Simulation summary

gadolinium pyrosilicate (Gd2Si2O7) in P2_1/c by r2SCAN meta-GGA -> vibrational entropy S_vib at T = 50 K 16 J/(mol K), vibrational entropy S_vib at T = 100 K 55 J/(mol K), vibrational entropy S_vib at T = 200 K 135 J/(mol K), vibrational entropy S_vib at T = 298 K 204 J/(mol K), vibrational entropy S_vib at T = 600 K 356 J/(mol K), vibrational entropy S_vib at T = 1000 K 486 J/(mol K)
BaVO3 in Pm-3m by r2SCAN+U -> E_hull 95 meV/atom, DOS(EF) 0.30 per eV per atom, bare linear specific-heat coefficient γb 3.50 mJ/(mol K²), calculated density 6.42 g/cc
Al9 Ca2 Sr1 in R-3m by r2SCAN meta-GGA -> E_hull 22 meV/atom, energy of cohesion 3.46 eV per atom, DOS(EF) 0.43 per eV per atom, bare linear specific-heat coefficient γb 12.1 mJ/(mol K²), calculated density 2.73 g/cc
Al2 Cr1 V6 in P-3m1 by r2SCAN meta-GGA -> E_hull 159 meV/atom, energy of cohesion 4.39 eV per atom, DOS(EF) 0.84 per eV per atom, bare linear specific-heat coefficient γb 17.91 mJ/(mol K²), calculated density 5.58 g/cc
ZrVPb in I4/mmm by PBEsol+DMFT -> Sommerfeld coefficient 7.005 mJ/(mol K²)
V2FePt2 in C2/m by r2SCAN meta-GGA -> E_hull 129 meV/atom, energy of cohesion 5.49 eV per atom, DOS(EF) 0.88 per eV per atom, bare linear specific-heat coefficient γb 10.30 mJ/(mol K²), calculated density 12.93 g/cc, spin-orbit-corrected formation energy per atom -0.415 eV per atom
Au1 N1 Pt1 Sr2 in P4/mmm by r2SCAN meta-GGA -> E_hull 33 meV/atom, energy of cohesion 4.29 eV per atom, DOS(EF) 0.37 per eV per atom, bare linear specific-heat coefficient γb 4.30 mJ/(mol K²), calculated density 8.67 g/cc, spin-orbit-corrected formation energy per atom -0.779 eV per atom
Cu1 Ni2 in P-3m1, -1.5% biaxial strain in the (0001) plane by PBEsol+DMFT -> Sommerfeld coefficient 37.11 mJ/(mol K²)
V2B in I4/mcm by PBEsol+DMFT -> Sommerfeld coefficient 5.379 mJ/(mol K²)
Zr9Mo4S in P63/mmc by r2SCAN meta-GGA -> E_hull 26 meV/atom, energy of cohesion 5.78 eV per atom, DOS(EF) 0.85 per eV per atom, bare linear specific-heat coefficient γb 27.9 mJ/(mol K²), calculated density 7.19 g/cc
Ta2MnOs in P4/mmm by PBEsol+DMFT -> Sommerfeld coefficient 13.564 mJ/(mol K²)
Ta2Ni2Ir in P4/mbm by r2SCAN meta-GGA -> E_hull 21 meV/atom, energy of cohesion 6.93 eV per atom, DOS(EF) 0.32 per eV per atom, bare linear specific-heat coefficient γb 3.75 mJ/(mol K²), calculated density 15.95 g/cc, spin-orbit-corrected formation energy per atom -0.468 eV per atom
MnNiSb6 in C2/m by r2SCAN meta-GGA -> E_hull 42 meV/atom, energy of cohesion 2.99 eV per atom, DOS(EF) 0.44 per eV per atom, bare linear specific-heat coefficient γb 8.40 mJ/(mol K²), calculated density 6.86 g/cc, spin-orbit-corrected formation energy per atom -0.098 eV per atom
Ga1 Ni2 Zn2 in C2/m by r2SCAN meta-GGA -> E_hull 63 meV/atom, energy of cohesion 3.26 eV per atom, DOS(EF) 0.28 per eV per atom, bare linear specific-heat coefficient γb 3.35 mJ/(mol K²), calculated density 8.64 g/cc
Au1 Si1 Y1 in P6_3/mmc by r2SCAN meta-GGA -> E_hull 0.0 meV/atom, energy of cohesion 4.99 eV per atom, DOS(EF) 0.44 per eV per atom, bare linear specific-heat coefficient γb 3.09 mJ/(mol K²), calculated density 8.40 g/cc, spin-orbit-corrected formation energy per atom -0.952 eV per atom
Ni2 Rh1 Zr2 in P4/mbm by r2SCAN meta-GGA -> E_hull 67 meV/atom, energy of cohesion 5.77 eV per atom, DOS(EF) 0.83 per eV per atom, bare linear specific-heat coefficient γb 9.85 mJ/(mol K²), calculated density 8.60 g/cc